Simulation summary

Crystal  Space group  Theory  Remark  Result
Sc6Zn6SnPb2  C2/m, monoclinic  SevenNet-l3i5 (machine-learned potential)  -  cell volume 591.9 Å³; number of atoms in the cell 30
Mg2ZnIn  P4/mmm  r2SCAN meta-GGA  -  cell volume V (4 atoms) 80.48 Å³
K3Nb2AsSe11  Cc  r2SCAN meta-GGA  -  volume of the unit cell (68 atoms) 1966 Å³
ferroelectric lithium metatantalate  -  HSE06 hybrid DFT  -  volume of the conventional unit cell (hexagonal axes) 315.0 Å³; number of atoms in the cell 30
HgZn3S3Se  P3m1, trigonal  PET-OMat-S+D3(BJ) (machine-learned potential)  -  unit cell volume 174.1 Å³; number of formula units Z 1
inverse Heusler Fe2CrGa  -  r2SCAN meta-GGA  -  cell volume V 202.7 Å³; number of formula units Z 4
Pt3Al  Pm-3m  DFT-LDA  -  unit cell volume 56.96 Å³; number of atoms in the cell 4
LiY3S3Se2  P-62m  DFT-LDA  -  volume of the unit cell 294.4 Å³; number of atoms in the cell 9
CsInO  Fmmm, orthorhombic  r2SCAN meta-GGA  -  volume of the conventional unit cell (24 atoms) 729.1 Å³
La3Au3BiSbPH3  R3, rhombohedral  rMS-RPBEl  -  unit cell volume (hexagonal axes, 36 atoms) 724.0 Å³
Te2O3F2  P-1, triclinic  r2SCAN+D3(BJ)  -  unit-cell volume 198.1 Å³; number of formula units Z 2; volume per atom 14.15 Å³
HfCo2Ga5  I4/mmm, tetragonal  MACE-MPA-0 (machine-learned potential)  -  unit-cell volume 234.5 Å³; number of formula units Z 2
Y6FeI10  P-1, triclinic  r2SCAN+rVV10  -  cell volume (17 atoms) 613.7 Å³; volume per atom 36.10 Å³
Y2NbBe4S  P3m1, trigonal  r2SCAN meta-GGA  -  volume of the unit cell (8 atoms) 134.3 Å³; volume per atom 16.79 Å³
KGdZnS3  Cmcm, orthorhombic  r2SCAN+rVV10  -  unit cell volume 585.8 Å³; number of atoms in the cell 24
TiNi2Si2  I4/mmm, tetragonal  MACE-MPA-0 (machine-learned potential)  -  conventional cell volume (10 atoms) 131.2 Å³
Co2Al2Si  P-3m1  mBEEF  -  cell volume 62.37 Å³; number of formula units Z 1
nitrosyl hexafluorophosphate ((NO)(PF6))  P1, triclinic  HSE06+D3  -  unit cell volume 111.2 Å³; number of formula units Z 1
Si5C  P3m1  SCAN  -  cell volume V 100.0 Å³; number of atoms in the cell 6
CrTi5MoN7  R3m, rhombohedral  GGA-PBEsol  -  conventional cell volume (hexagonal axes) 388.2 Å³; number of formula units Z 3
Cd2HgSe3  Imm2  PBEsol+D3(BJ)  -  volume of the conventional unit cell 329.7 Å³; number of atoms in the cell 12; volume per atom 27.47 Å³
Sn3Te2Se  Pnma  r2SCAN meta-GGA  -  unit-cell volume 767.8 Å³; number of formula units Z 4
SrAl2P2  P63/mmc, hexagonal  HSE06 hybrid DFT  -  unit cell volume 227.1 Å³; number of formula units Z 2; volume per atom 22.71 Å³
SnICl  Pnma, orthorhombic  r2SCAN+rVV10  -  unit cell volume (12 atoms) 364.4 Å³
TaZr2TiN4  Cmmm  optB88-vdW  -  cell volume 178.9 Å³; number of atoms in the cell 16
scacchite (manganous chloride)  -  DFT-LDA  not the ground state  unit cell volume (hexagonal axes) 185.2 Å³; number of atoms in the cell 9
FrCuF3  I4/mcm, tetragonal  vdW-DF2  -  unit cell volume (20 atoms) 379.7 Å³
spinel MgRh2O4  Fd-3m, cubic  r2SCAN meta-GGA  -  cell volume V (Z = 8) 625.3 Å³
ordered Ge0.5Si0.5C  R3m, rhombohedral  SevenNet-0 (machine-learned potential)  -  cell volume V (hexagonal axes) 139.6 Å³; number of atoms in the cell 12
SrAs2S6  P-31m, trigonal  r2SCAN meta-GGA  -  conventional cell volume (Z = 1) 212.4 Å³
TiFe3Cd2  P4/mmm, tetragonal  r2SCAN meta-GGA  doubtful  unit-cell volume 93.23 Å³; number of atoms in the cell 6
Sc4GeSiC2  P-6m2  r2SCAN meta-GGA  -  unit cell volume 132.2 Å³; number of formula units Z 1